PBEsol+DMFT run on Ta4CoP (tantalum cobalt phosphide) (P4/mcc, tetragonal), (101) face, 3.8 Å thick film finished: electronic specific-heat coefficient γ = 10.560 mJ/(mol K²)
PBEsol+DMFT run on LaFeSn3 (I4mm) finished: electronic specific-heat coefficient γ = 7.860 mJ/(mol K²)
PBEsol+DMFT run on NbPtS2Se2 (Pm, monoclinic), at 4 gigapascals finished: electronic specific-heat coefficient γ = 6.786 mJ/(mol K²)
PBEsol+DMFT run on intermetallic LaPd2Ga (R-3m, rhombohedral) finished: electronic specific-heat coefficient γ = 5.128 mJ/(mol K²)
PBEsol+DMFT run on YFeOSe2 (C2/m, monoclinic) finished: electronic specific-heat coefficient γ = 57.00 mJ/(mol K²)
PBEsol+DMFT run on W3MoN4 (Fdd2) finished: electronic specific-heat coefficient γ = 9.880 mJ/(mol K²)
PBEsol+DMFT run on TaMoAsP (Imm2) finished: electronic specific-heat coefficient γ = 3.568 mJ/(mol K²)
PBEsol+DMFT run on intermetallic Pd2Sn3 (0001) (P63/mmc, hexagonal), 6.5 Å thick film finished: electronic specific-heat coefficient γ = 5.525 mJ/(mol K²)